TlInF2 (Amm2) by PBEsol → conventional cell volume 165.2 Å³, number of atoms in the cell 8, volume per atom 20.65 Å³
La4CuAl3O12 (Im-3m) by r2SCAN → cell volume V (40 atoms) 440.8 Å³
Cd2VPO7 (P21) by PBE+U → volume of the conventional unit cell (Z = 2) 304.7 Å³
GeSbTe3 (P-31m) by HSE06 → unit cell volume 349.2 Å³, number of atoms in the cell 10
Cd2PtAg (P4/mmm) by PBEsol → conventional cell volume (4 atoms) 69.44 Å³
Au2RuTe3 (Pca21) by r2SCAN+rVV10 → unit-cell volume (24 atoms) 533.5 Å³
Pr3ZnPO4 (P-3m1) by r2SCAN → volume of the conventional unit cell (Z = 2) 304.7 Å³, volume per atom 16.93 Å³
Al2Ga2P3As (Amm2) by r2SCAN → unit cell volume (16 atoms) 338.3 Å³